DFT results

EuMgF4 (Cmc2_1) | r²SCAN (remark: the magnetic order is undecided) | maximum local magnetic moment 6.78 μB | saturation magnetization 1.02 T | energetic preference for ferromagnetism over the lowest-lying alternative ordering 0.0 meV per magnetic atom
MnB4O7 (F-43m) | r²SCAN | maximum local magnetic moment 4.11 μB | saturation magnetization 0.00 T
Lu2NpSc2Pt5 (P2_1/m) | r²SCAN (remark: the magnetic order is undecided) | maximum local magnetic moment 3.56 μB | saturation magnetization 0.23 T | absolute spin polarisation at the Fermi level 6 %
Li3FeSe2I2 (P-4m2) | r²SCAN+rVV10 | maximum local magnetic moment 3.55 μB | saturation magnetization 0.00 T | energetic preference for ferromagnetism over the lowest-lying alternative ordering -389 meV per magnetic atom
Cu3O4 (P2_1/c) | PBE | maximum local magnetic moment 0.14 μB | saturation magnetization 0.11 T | absolute spin polarisation at the Fermi level 26 % | energetic preference for ferromagnetism over the lowest-lying alternative ordering 4.6 meV per magnetic atom
Li3Ni4MnO8 (R-3m) | r²SCAN (remark: the magnetic order is undecided) | maximum local magnetic moment 2.75 μB | saturation magnetization 0.01 T | absolute spin polarisation at the Fermi level 82 % | energetic preference for ferromagnetism over the lowest-lying alternative ordering -1 meV per magnetic atom
MgNi3Co2O8 (R-3m) | r²SCAN | maximum local magnetic moment 2.73 μB | saturation magnetization 0.34 T | absolute spin polarisation at the Fermi level 100 %
LiNi2NbO6 (R3) | r²SCAN | maximum local magnetic moment 1.60 μB | saturation magnetization 0.00 T | energetic preference for ferromagnetism over the lowest-lying alternative ordering -4 meV per magnetic atom